Formula	Space group	experiment	Theory	Result
Li₂GeTe₂	P3̄m1	-	r2SCAN+rVV10	ρ 4.67 g/cc; signed distance to the hull of all other phases (positive above) 98 meV per atom; atomisation energy per atom 3.10 eV/atom
Fe2IrSi	P4/nmm	-	DFT (r2SCAN)	ρ 11.43 g/cc; atomisation energy per atom 5.68 eV/atom; D(EF) 0.247 per eV per atom
Mg₂ScRuO₆	R3	-	DFT (r2SCAN)	ρ 4.49 g/cc; atomisation energy per atom 5.61 eV/atom
MgPt2Si	P21	-	DFT (r2SCAN)	ρ 11.97 g/cc; signed distance to the hull of all other phases (positive above) 54 meV per atom; atomisation energy per atom 5.22 eV/atom; D(EF) 0.25 per eV per atom
nickel trifluoride	R3̄	-	r2SCAN+U	ρ 4.49 g/cc; signed distance to the hull of all other phases (positive above) -97 meV per atom
Pt₈In₂As	P4/mmm	-	DFT (r2SCAN)	ρ 17.24 g/cc; signed distance to the hull of all other phases (positive above) -2 meV per atom; atomisation energy per atom 5.24 eV/atom; D(EF) 0.49 per eV per atom
KSc₂InTe₄	C2/m	-	r2SCAN+rVV10	ρ 5.03 g/cc; atomisation energy per atom 3.97 eV/atom
spinel NiFe2O4	Fd-3m	density = 5.35 g/cm³ (trevorite)	r2SCAN+U	ρ 5.17 g/cc; signed distance to the hull of all other phases (positive above) 121 meV per atom
MgTiIrAl	F-43m	-	DFT (r2SCAN)	ρ 8.06 g/cc; signed distance to the hull of all other phases (positive above) 6 meV per atom; atomisation energy per atom 5.01 eV/atom
CsFeO₂	P4₁2₁2	-	DFT (PBE)	ρ 4.84 g/cc; signed distance to the hull of all other phases (positive above) -137 meV per atom; atomisation energy per atom 4.47 eV/atom
MoAlSi	Fdd2	-	DFT (r2SCAN)	ρ 5.89 g/cc; signed distance to the hull of all other phases (positive above) 28 meV per atom; atomisation energy per atom 5.02 eV/atom; D(EF) 0.54 per eV per atom
TiPdIn	P63/mmc	-	DFT (PBE)	ρ 8.45 g/cc; signed distance to the hull of all other phases (positive above) 3 meV per atom; atomisation energy per atom 4.21 eV/atom; D(EF) 0.78 per eV per atom
TaO₂(ClO₂)	C2/m	-	r2SCAN+rVV10	ρ 5.28 g/cc; signed distance to the hull of all other phases (positive above) 231 meV per atom; atomisation energy per atom 5.16 eV/atom
sodium tetrathiovanadate	I4̄3m	-	DFT (r2SCAN)	ρ 2.37 g/cc; atomisation energy per atom 3.68 eV/atom
LaInSn₂	P4/mmm	-	DFT (r2SCAN)	ρ 7.43 g/cc; signed distance to the hull of all other phases (positive above) -4 meV per atom; atomisation energy per atom 3.81 eV/atom; D(EF) 0.46 per eV per atom
Li2Ca4Si2O	I4/mmm	-	DFT (r2SCAN)	ρ 2.35 g/cc; signed distance to the hull of all other phases (positive above) 6 meV per atom; atomisation energy per atom 3.71 eV/atom
CdAuF₇	P1̄	-	DFT (r2SCAN)	ρ 6.31 g/cc; signed distance to the hull of all other phases (positive above) 14 meV per atom; atomisation energy per atom 2.69 eV/atom
Rb2LiIrF6	Fm-3m	-	DFT (r2SCAN)	ρ 5.74 g/cc; atomisation energy per atom 4.10 eV/atom
1T-HfSe2	P-3m1	density = 7.46 g/cm³	r2SCAN+D4	ρ 7.24 g/cc; signed distance to the hull of all other phases (positive above) -222 meV per atom
FrLiMgI₄	Ama2	-	DFT (r2SCAN)	ρ 3.82 g/cc; signed distance to the hull of all other phases (positive above) 19 meV per atom
KPtTe2	C2/m	-	DFT (PBE)	ρ 6.39 g/cc; signed distance to the hull of all other phases (positive above) 48 meV per atom; atomisation energy per atom 3.42 eV/atom
Fe₄Al₃CrO₁₂	R3	-	r2SCAN+U	ρ 4.82 g/cc; signed distance to the hull of all other phases (positive above) 25 meV per atom
Cu₂TiF₈	P1̄	-	r2SCAN+U	ρ 3.36 g/cc
Mg2P	P-3m1	-	DFT (r2SCAN)	ρ 1.91 g/cc; signed distance to the hull of all other phases (positive above) 161 meV per atom; atomisation energy per atom 2.79 eV/atom
Rh₂PtAl₄	P4/mmm	-	DFT (PBE)	ρ 7.89 g/cc; signed distance to the hull of all other phases (positive above) 71 meV per atom; atomisation energy per atom 5.31 eV/atom; D(EF) 0.40 per eV per atom
(PSCl₃)(SCl₃)(PCl₆)	P3	-	r2SCAN+D4	ρ 2.10 g/cc; signed distance to the hull of all other phases (positive above) 87 meV per atom
ordered CuI₀.₅Br₀.₅	I4̄2d	-	r2SCAN+rVV10	ρ 5.68 g/cc; signed distance to the hull of all other phases (positive above) 44 meV per atom; atomisation energy per atom 3.03 eV/atom
NaMnFeF₈	Imm2	-	DFT (PBE)	ρ 3.23 g/cc; signed distance to the hull of all other phases (positive above) 88 meV per atom; atomisation energy per atom 4.06 eV/atom
PdPtS₂	P4₂/m	-	DFT (r2SCAN)	ρ 8.79 g/cc; signed distance to the hull of all other phases (positive above) 15 meV per atom; atomisation energy per atom 4.41 eV/atom
Fe2AsSe3	Pm	-	DFT (r2SCAN)	ρ 7.12 g/cc; atomisation energy per atom 3.55 eV/atom; D(EF) 0.06 per eV per atom
Y3AlO6	Cmc21	-	DFT (r2SCAN)	ρ 4.96 g/cc; signed distance to the hull of all other phases (positive above) 15 meV per atom; atomisation energy per atom 7.04 eV/atom
Fe₇As	Im3̄m	-	DFT (r2SCAN)	ρ 7.99 g/cc; atomisation energy per atom 4.47 eV/atom; D(EF) 0.418 per eV per atom